DFT results

SnGaCuTe4 (I-4, #82)
functional: MACE-MPA-0 (machine-learned potential)
conventional cell volume (Z = 2): 448.3 Å³

potassium hexafluorotantalate(V) (P-31c, #163)
functional: r2SCAN
cell volume (16 atoms): 337.6 Å³

Mg3TeS2 (Imm2, #44)
functional: r2SCAN+rVV10
unit-cell volume: 307.0 Å³
number of atoms in the cell: 12

ordered BiPTe2I0.5Br1.5 (Cm, #8)
functional: rVV10
unit cell volume (24 atoms): 794.1 Å³

indium metal (Cmce, #64)
functional: WC
unit cell volume: 229.6 Å³
number of atoms in the cell: 8

CuGaSeS (I212121)
functional: r2SCAN+rVV10
unit cell volume: 318.2 Å³
number of atoms in the cell: 16

SnCdSr (P63mc, #186)
functional: HSE06
cell volume: 175.8 Å³
number of atoms in the cell: 6

BiAgO2 (Pmc21, #26)
functional: LDA
remark: doubtful: it relaxed to a cell whose proportions differ from the given one's by over 8%
cell volume V: 119.7 Å³
number of formula units Z: 2

CuCo2MnN (P4/mmm, #123)
functional: MACE-MPA-0 (machine-learned potential)
cell volume V: 53.14 Å³
number of atoms in the cell: 5

La5Y2In4 (P2/m)
functional: r2SCAN
conventional cell volume: 339.1 Å³
number of atoms in the cell: 11

calcite calcium carbonate
functional: revPBE+D3
cell volume (hexagonal axes, 30 atoms): 374.1 Å³

In5PdSc (P4/mmm, #123)
functional: BEEF-vdW
cell volume V (7 atoms): 165.8 Å³

La3LuO6 (Cm)
functional: PBEsol
conventional cell volume: 303.1 Å³
number of atoms in the cell: 20

silicon diphosphate (C2/c, #15)
functional: r2SCAN
cell volume V: 418.4 Å³
number of atoms in the cell: 40

Mn7Nb6 (R-3m, #166)
functional: PET-OMat-S (machine-learned potential)
unit cell volume (hexagonal axes): 556.4 Å³
number of formula units Z: 3
volume per atom: 14.27 Å³

Heusler SnPd2Lu
functional: PET-OMAD-S (machine-learned potential)
unit cell volume (16 atoms): 290.3 Å³
volume per atom: 18.14 Å³

Al2PtNb (I-4m2, #119)
functional: MACE-MPA-0 (machine-learned potential)
unit cell volume: 125.1 Å³
number of formula units Z: 2

ScGa5N6 (R3, #146)
functional: PBEsol
unit cell volume (hexagonal axes): 425.3 Å³
number of atoms in the cell: 36
volume per atom: 11.81 Å³

GaBN2 (Cm, #8)
functional: LDA
unit cell volume: 135.1 Å³
number of formula units Z: 4

Mn2PdNi3 (P2/m)
functional: MACE-MPA-0 (machine-learned potential)
volume of the unit cell (Z = 1): 76.60 Å³

Ga2Cd3ZnSr2Si2 (C2, #5)
functional: PET-OMat-S (machine-learned potential)
unit cell volume: 452.6 Å³
number of formula units Z: 2
volume per atom: 22.63 Å³

AlAgKF6 (C2, #5)
functional: r2SCAN+SOC
conventional cell volume: 283.9 Å³
number of atoms in the cell: 18

HgBiCsSe3 (Cmcm, #63)
functional: r2SCAN+rVV10
unit cell volume (24 atoms): 763.7 Å³
volume per atom: 31.82 Å³

TaGe3 (Pm-3n)
functional: PET-OMat-S (machine-learned potential)
unit cell volume (8 atoms): 137.3 Å³

In4PtAgCa2 (Amm2, #38)
functional: HSE06
cell volume: 376.6 Å³
number of atoms in the cell: 16

ZnCsAs (P63/mmc, #194)
functional: HSE06
unit-cell volume: 187.6 Å³
number of formula units Z: 2
volume per atom: 31.26 Å³

Tl2WOCl5 (I4mm)
functional: r2SCAN+U+rVV10
volume of the conventional unit cell: 450.2 Å³
number of formula units Z: 2

ordered MgZn0.25Cd0.75Ga (P-43m, #215)
functional: HSE06
cell volume V (12 atoms): 262.6 Å³

BiRh2Y (Fm-3m, #225)
functional: r2SCAN
volume of the unit cell (Z = 4): 305.3 Å³

germanium disulphide (P42/nmc, #137)
functional: PBE+D3
unit cell volume: 137.1 Å³
number of atoms in the cell: 6
volume per atom: 22.85 Å³

GeSi2O6 (C2/c, #15)
functional: PET-OMAD-S (machine-learned potential)
cell volume: 394.2 Å³
number of atoms in the cell: 36

NbTa3O10 (Cm, #8)
functional: MACE-MPA-0 (machine-learned potential)
volume of the conventional unit cell: 399.5 Å³
number of formula units Z: 2